DFT results

Formula	Symmetry	System	Theory	Result
KSn₂Cl₅	I4/mcm, No. 140	(001) surface, a half-occupied layer of K termination above 2 Cl	r2SCAN+rVV10	Δz of surface K (positive away from the slab center) -0.41 Å
Mg2Si	Fm-3m	(331) surface, ending in Mg over Si	DFT (r2SCAN)	Δz of surface Mg (positive away from the slab center) -0.13 Å
Sc₂In	P6₃/mmc, No. 194	(101̄0) surface, ScIn termination above 2 Sc	DFT (r2SCAN)	Δz of surface Sc (positive away from the slab center) 0.01 Å; Δz of surface In (positive away from the slab center) -0.06 Å
SrLa₂IrO₆	P2₁/c, No. 14	(010) surface, O termination above O and LaO	DFT (r2SCAN)	Δz of surface O (positive away from the slab center) -0.46 Å
Ba3PtS2	Immm	(001) surface, ending in half a plane of BaPt over BaS	r2SCAN+rVV10	Δz of surface Ba (positive away from the slab center) -0.22 Å; Δz of surface Pt (positive away from the slab center) -0.13 Å
Ba₄In₂Te₂S₅	P4/mbm, No. 127	(101) surface, a half-occupied layer of S termination above S and BaInS	r2SCAN+rVV10	Δz of surface S (positive away from the slab center) -0.10 Å
BiF₅	I4/m, No. 87	(100) surface, F termination above F	r2SCAN+rVV10	Δz of surface F (positive away from the slab center) -0.02 Å
ScNiAl₂	Cmcm, No. 63	(001) surface, Al termination above ScNi	DFT (r2SCAN)	Δz of surface Al (positive away from the slab center) -0.09 Å
CaPtSi	P21/c	(010) surface, ending in Pt over CaSi	DFT (r2SCAN)	Δz of surface Pt (positive away from the slab center) -0.19 Å
InTeI	P21/c	(100) surface, ending in I over Te	r2SCAN+rVV10	Δz of surface I (positive away from the slab center) 0.02 Å
WSeS	P3̄m1, No. 164	(0001) surface, S termination above W, S and Se	r2SCAN+rVV10	Δz of surface S (positive away from the slab center) 0.00 Å
LiHSeO3	P212121	(001) surface, ending in O over Li	DFT (r2SCAN)	Δz of surface O (positive away from the slab center) -0.02 Å
hcp Al	P63/mmc	(10-10) surface, ending in Al over Al	DFT (r2SCAN)	Δz of surface Al (positive away from the slab center) -0.07 Å
La3MoN5	I4/mcm	(100) surface, ending in La over 2 N	DFT (r2SCAN)	Δz of surface La (positive away from the slab center) -0.38 Å
Sc₂MgPd₄Al	P4/mmm, No. 123	(001) surface, a half-occupied layer of ScMg termination above 2 Pd	DFT (r2SCAN)	Δz of surface Sc (positive away from the slab center) -0.28 Å; Δz of surface Mg (positive away from the slab center) -0.15 Å
In3SbS6	P21/m	(001) surface, ending in S over In, S and In	r2SCAN+rVV10	Δz of surface S (positive away from the slab center) -0.24 Å
L21 Pd₂TiAl	-	(111) surface, a half-occupied layer of Al termination above Pd	DFT (r2SCAN)	Δz of surface Al (positive away from the slab center) -0.29 Å
CuFeS₂	I4̄2d, No. 122	(110) surface, CuFeS₂ termination above CuFeS₂	DFT (r2SCAN)	Δz of surface Cu (positive away from the slab center) -0.56 Å; Δz of surface Fe (positive away from the slab center) -0.87 Å
CrThS₃	Pnma, No. 62	(100) surface, 2 S termination above Th and S	DFT (r2SCAN)	Δz of surface S (positive away from the slab center) -0.05 Å
CaMg2Sb2	P-3m1	(10-12) surface, ending in Sb over Mg	r2SCAN+rVV10	Δz of surface Sb (positive away from the slab center) 0.05 Å
orthorhombic BeSiN₂	-	(010) surface, BeSiN₂ termination above BeSiN₂	DFT (r2SCAN)	Δz of surface N (positive away from the slab center) -0.02 Å; Δz of surface Si (positive away from the slab center) -0.24 Å; Δz of surface Be (positive away from the slab center) -0.19 Å
double perovskite Ba₂LuIrO₆	-	(110) surface, 2 O termination above Ba₂LuIrO₂	DFT (r2SCAN)	Δz of surface O (positive away from the slab center) -0.15 Å
Hf₂Te	C2/m, No. 12	(001) surface, HfTe termination above Te	DFT (r2SCAN)	Δz of surface Hf (positive away from the slab center) -0.35 Å; Δz of surface Te (positive away from the slab center) 0.00 Å
SrAl₂Ge₂	P3̄m1, No. 164	(0001) surface, Al termination above Ge	DFT (r2SCAN)	Δz of surface Al (positive away from the slab center) -0.18 Å
Ti₃InN	Cmmm, No. 65	(010) surface, a half-occupied layer of In termination above 2 Ti	DFT (r2SCAN)	Δz of surface In (positive away from the slab center) 0.00 Å
Ba₂Nd₂Cu₂Ti₂O₁₁	P4/mmm, No. 123	(112) surface, Cu termination above O (out of TiO₂), a half-occupied layer of Ba₂O₂, 2 O, TiO (out of TiO₂) and Nd₂O	DFT (r2SCAN)	Δz of surface Cu (positive away from the slab center) -0.60 Å
SbS₂	C2/m, No. 12	(310) surface, S termination above Sb	r2SCAN+rVV10	Δz of surface S (positive away from the slab center) 0.10 Å
Cu₂HgSiTe₂Se₂	C2, No. 5	(001) surface, a half-occupied layer of Hg termination above Te	r2SCAN+rVV10	Δz of surface Hg (positive away from the slab center) -1.19 Å
Pt₂Sn₃	P6₃/mmc, No. 194	(0001) surface, Sn termination above Pt	DFT (r2SCAN)	Δz of surface Sn (positive away from the slab center) -0.07 Å
SrMg2Pd	Cmcm	(100) surface, ending in SrMg2Pd over SrMg2Pd	DFT (r2SCAN)	Δz of surface Sr (positive away from the slab center) -0.05 Å; Δz of surface Pd (positive away from the slab center) -0.23 Å; Δz of surface Mg (positive away from the slab center) -0.06 Å
Sc4TeS2	Cmcm	(001) surface, ending in half a plane of ScTe over Sc	DFT (r2SCAN)	Δz of surface Sc (positive away from the slab center) -0.18 Å; Δz of surface Te (positive away from the slab center) -0.15 Å
β-K₂CrO₄	-	(100) surface, K termination above 3 O, Cr and KO	DFT (r2SCAN)	Δz of surface K (positive away from the slab center) 0.07 Å